First-principles data

With r2SCAN with HSE06 band edges, we obtain for Si on N's site in Si2ON2 (Cmc21) (remark: further charges may be stable) a transition level above valence band (+1/0) of 1.66 eV, a transition level below conduction band (+1/0) of 4.95 eV, a transition level above valence band (0/-1) of 3.16 eV and a transition level below conduction band (0/-1) of 3.45 eV.

With r²SCAN, we obtain for Ca1 Ir4 Y1 (P-6m2, hexagonal) a density of 14.01 g/cm³, an energy above competing phases of -5 meV/atom, a cohesive energy of 6.49 eV/atom and a states at Fermi level of 0.63 per eV per atom.

With r2SCAN with spin–orbit coupling, we obtain for RbAuI3 (C2/m) (remark: The undoped crystal's own electrons and holes change the coefficient by 10 μV/K or more up to 10¹⁹ per cm³ at 600 K and up to 10²⁰ at 900 K, and the second set's often at heavier doping and lower temperature too. Those values, of which some even have their sign reversed, hang on the gap, and on giving electrons and holes the same relaxation time. r2SCAN usually makes a gap too narrow. HSE06 gives these bands a gap of 0.79 eV) a undoped conductivity over relaxation time (third, 300 K) of 1.2e-05 ×10¹⁸ per Ω m s, a undoped conductivity over relaxation time (third, 600 K) of 0.0052 ×10¹⁸ per Ω m s and a undoped conductivity over relaxation time (third, 900 K) of 0.046 ×10¹⁸ per Ω m s.

With r2SCAN+D3(BJ), we obtain for Mn1 Si1 Y1 (P4/nmm, tetragonal) a formation energy of -0.66 eV per atom.

Calculations on a Cl$_{\mathrm{O}}$ center in C$_{2}$H$_{10}$As$_{2}$N$_{2}$O$_{4}$ (C2/c, monoclinic) (frac. coords [0.2, 0.1, 0.2], Wyckoff symbol 8f) with r2SCAN+rVV10 with HSE06 band edges yield a zero phonon line (electron capture at charge 0) of 2.64 eV, a relaxation energy (electron capture at charge 0) of 2.12 eV, a mean phonon energy (electron capture at charge 0) of 41 meV and a classical barrier to nonradiative capture (electron capture at charge 0) of 0.03 eV.

Calculations on the Ca1 In2 Ni1(001) surface (Cmcm, orthorhombic) (11.3-Å-thick slab) with r²SCAN yield a work function of 4.16 eV.

With r2SCAN+U, we obtain for Ge1 La2 Ni1 O6 (P2$_{1}$/c, monoclinic) a hole mass (at 2° from the normal to the ab plane) of 0.92 m_e and a hole mass (across that direction) of 1.8 m_e.

Calculations on the Al1 Ga1 Ti1(001) surface (I4$_{1}$/amd, tetragonal) (12.0-Å-thick slab) with PBEsol yield a work function of 4.25 eV.

Calculations on Cl6 Ga1 Rb1 Zr1 (P-31c, trigonal) with r2SCAN+rVV10 yield an electrons per atom (filled shells, Rb 4p) of 6.0, a band centre from the valence band top (filled shells, Rb 4p) of -9.46 eV, an electrons per atom (filled shells, Ga 4s) of 1.9, a band centre from the valence band top (filled shells, Ga 4s) of -2.23 eV, an electrons per atom (filled shells, Ga 4p) of 0.8 and an electrons per atom (filled shells, Zr 4d) of 2.4.

With r²SCAN, we obtain for Ni7 Ta1 (C2/m, monoclinic) (magnetic moments reversed on every other (010) plane) a density of 10.91 g/cm³ and a mean distance to the nearest neighbour of 2.468 Å.

With r2SCAN shifted to the HSE06 gap, we obtain for Nb2 O8 Te1 (C2/m, monoclinic) an onset of direct absorption at 1 per μm of 4.45 eV, a theoretical onset above band gap of 0.55 eV, an onset of direct absorption at 10 per μm of 5.11 eV, a direct absorption at 589 nm of 0.00 per μm and an efficiency of an ideal solar cell 0.5 μm thick by direct absorption of 0.0 %.

With r²SCAN, we obtain for Ag3 Cu1 S8 Si2 Zn2 (P1, triclinic) (-1% strain applied along the [010] axis) a hole mass (harmonic mean over directions) of 0.886 m_e, an energy relative to the unstrained cell of 0.417 meV/atom and a uniaxial stress, positive in tension of -0.656 GPa.